DFT results

DFT (r2SCAN) gives Ba2ScIrO6 [Fm-3m] a mean Ir spin moment together with the spin it induces in its surroundings of 1.99 μB.
MACE-MPA-0 (machine-learned potential) predicts that orthorhombic BiO8SbTl2 [Immm] (remark: doubtful: the cell is unstable against strain in DFT) has a Voigt–Reuss–Hill shear modulus of 42.47 GPa, an E_Hill of 111.5 GPa, a polycrystalline Poisson's ratio ν (Hill average) of 0.313, a longitudinal sound speed in the polycrystalline material of 4.339 km/s, a polycrystalline transverse sound velocity of 2.263 km/s and an elastic Debye temperature θ_D of 309.3 K.
r²SCAN+rVV10 and r²SCAN gives trigonal cesium hexachlorocerate(IV) [P-3m1] an electron Fröhlich coupling constant of 66.6 and an average LO phonon energy of 19 meV.
SCAN gives Cu4Al4TeS7 [Pm] a ΔH_f of -0.83 eV per atom.
PBEsol+DMFT gives tetragonal Al3CoCuNi [P4mm] a maximum long-time d-shell magnetic moment in the paramagnetic phase of 0.266 μB and a maximum instantaneous local moment of a d shell of 1.335 μB.
r²SCAN shifted to the HSE06 gap predicts that UTiNb2O10 [Fddd] has a zero-frequency electronic refractive index of 2.10, an optical dielectric constant of 4.42, an index of refraction n for 589 nm light of 2.16, an optical birefringence (λ → ∞) of 0.021, a Δn at 589 nm of 0.022 and a V_d of 27.
DFT (r2SCAN) predicts that tetragonal rubidium tetraperoxotantalate [I-42m] has a strongest infrared line wavenumber of 413 1/cm, a highest infrared intensity among the vibrational modes of 597 km/mol, a sum of IR intensities of 2277 km/mol and a max. polar LO freq. of 885 1/cm.
anisotropic Eliashberg theory in PBEsol, with spin-orbit coupling gives tetragonal La2PbSe [P4/mmm] an anisotropic Eliashberg T_c with SOC of 0.0 K.
r²SCAN+rVV10 predicts that rhombohedral MoS2(0001) covered by orthorhombic Zn2SnO4(101) [spinel (111)] has a work of separation of 0.44 J/m^2, a shortest interatomic distance across the interface of 2.49 Å and a dipole-induced potential shift at the interface of 1.88 eV.
r²SCAN+rVV10 predicts that tetragonal In2S4Te [I4/m] has a 16 component of the elastic stiffness tensor in Voigt notation of -2.6 GPa.
DFT (r2SCAN) predicts that MgZrCu [I4mm] has a maximum ρλ over the transport axes of 12.8 ×10⁻¹⁶ Ω m² and a transport spin polarisation of -5 %.
DFT (r2SCAN) gives rhombohedral AgBa6Pd2Rh [R3] an average volume per atom of 39.6 Å³ per atom.
r²SCAN+rVV10 gives Mg(0001) on W-ended WC(0001) (tungsten carbide structure) a work of separation of 2.55 J/m^2, a min(W_sep, 2γ_metal) of 1.33 J/m^2, an angle of contact of 0 degrees and an interface distance d_int of 2.49 Å.
DFT (LDA) gives orthorhombic AgBiIn(001) [Immm] (5.9 Å film) a WF of 4.48 eV.
r²SCAN with HSE06 band edges predicts that the Mg_Zn defect in orthorhombic MgS3Zn2 [Imm2] (in the growth that favours it most) has a formation energy in the +2 charge state with the Fermi level at the valence band maximum of 0.95 eV, a formation energy in the 0 charge state with the Fermi level at the valence band maximum of 0.08 eV and a formation energy in the -2 charge state with the Fermi level at the valence band maximum of 8.39 eV.
hybrid DFT (HSE06) predicts that the neutral Ta_Ru defect in tetragonal Ru2TaTi3 [P4/mmm] (24-atom cell, from the pure elements) (remark: doubtful: it includes the strain energy of another functional's geometry) has an energy of formation of 3.13 eV.